Simulation summary

NiRuMo₂ (space group Cmmm) | MACE-MPA-0 (machine-learned potential) | unit cell volume: 112.3 Å³ | number of atoms in the cell: 8